Computed values

| formula | space group | theory | result |
|---|---|---|---|
| Mn₃CsP₅O₁₉ | Cm | PBE+U | unit cell volume (Z = 2) 783.4 Å³ |
| Rb2CaMgSb2 | P-4m2 | LDA | volume of the unit cell (6 atoms) 207.9 Å³ |
| PdTa₈ | I4/mmm | OFR2 | volume of the unit cell 313.2 Å³; number of atoms in the cell 18; volume per atom 17.40 Å³ |
| NbTaTi₂C₄ | R-3m | r²SCAN | volume of the unit cell (hexagonal axes) 256.3 Å³; number of formula units Z 3; volume per atom 10.68 Å³ |
| VFe₂Se₄ | Cm | r2SCAN+rVV10 | cell volume V (14 atoms) 295.5 Å³ |
| CoPtIr2Si5 | P3m1 | r2SCAN+rVV10 | unit-cell volume 132.1 Å³; number of formula units Z 1 |
| Sn₂GaPd₄Ni | I4/mcm | r²SCAN | unit cell volume (Z = 4) 505.3 Å³; volume per atom 15.79 Å³ |
| In₃Pd₂Ba | Cmcm | r²SCAN | unit-cell volume 581.0 Å³; number of atoms in the cell 24 |
| SbIn₃O₆ | R3 | GGA-PBEsol | volume of the unit cell (hexagonal axes, 30 atoms) 399.7 Å³ |
| Zn₄Hg₄SeS₃Te₄ | Pm | GGA-PBE | cell volume 456.8 Å³; number of formula units Z 1 |
| ZB InP | - | PET-OMAD-S (machine-learned potential) | unit cell volume (Z = 4) 203.4 Å³ |
| ZrZnO₃ | C2/m | r²SCAN | unit-cell volume (20 atoms) 250.8 Å³ |
| SnGeO₂ | P4mm | rev-vdW-DF2 | volume of the conventional unit cell 64.05 Å³; number of formula units Z 1 |
| PbCsI₃ | R-3c | SCAN+rVV10 | cell volume (hexagonal axes) 1441 Å³; number of formula units Z 6 |
| MoGaO₃ | R-3 | HSE | unit cell volume (hexagonal axes) 324.3 Å³; number of atoms in the cell 30; volume per atom 10.81 Å³ |
| PtZr₃Hf₃Sb₂ | P-62m | PET-OMat-S (machine-learned potential) | conventional cell volume 195.8 Å³; number of atoms in the cell 9 |
| Mo₄WNb | Cmm2 | GGA-PBEsol | unit-cell volume (12 atoms) 188.6 Å³ |
| Sc₂Yb | I4/mmm | r²SCAN | volume of the conventional unit cell (6 atoms) 165.4 Å³ |
| Nb₅Ti | C2/m | GGA-PBEsol | unit cell volume 208.0 Å³; number of formula units Z 2 |
| NbWMo2Ge8 | Pmmm | GGA-PBEsol | unit cell volume (Z = 1) 181.4 Å³ |
| NaCl-type GaTe | - | PET-OMat-S (machine-learned potential) | cell volume V (Z = 4) 207.8 Å³; volume per atom 25.98 Å³ |
| melilite-type CdSr₂Ge₂OS₆ | - | revPBE+D3 | conventional cell volume (24 atoms) 566.9 Å³ |
| Cu₇S₄ | Pnma | r2SCAN+rVV10 | unit cell volume 658.2 Å³; number of formula units Z 4 |
| Co8Fe4SiGe3 | Pm-3m | GGA-PBEsol | unit cell volume 177.6 Å³; number of atoms in the cell 16 |
| FeSi₂ | Cmce | r²SCAN | volume of the conventional unit cell (48 atoms) 586.6 Å³ |
| C₁₄H₂₄Sn₂ | C2/m | r2SCAN+D3(BJ)-ATM+SOC | unit-cell volume 854.8 Å³; number of atoms in the cell 80 |
| Li₂Sr₄O₁₀ | P2₁/c | r²SCAN | unit-cell volume (32 atoms) 425.0 Å³ |
| Al₆CuRh | P4/mmm | MACE-MPA-0 (machine-learned potential) | volume of the conventional unit cell 116.5 Å³; number of formula units Z 1 |
| ordered Sn₀.₆Ge₀.₁Si₀.₃ | Cm | SevenNet-0 (machine-learned potential) | unit cell volume (20 atoms) 591.6 Å³; volume per atom 29.58 Å³ |
| LiAgFe2Te4 | Pm | r²SCAN | unit cell volume 235.2 Å³; number of atoms in the cell 8 |
| Ho9Cr4Pd | P63/mmc | GGA-PBE | conventional cell volume (28 atoms) 677.3 Å³ |
| Ca₄SrBaP₄ | C2/m | GGA-PBEsol | volume of the conventional unit cell (20 atoms) 575.0 Å³ |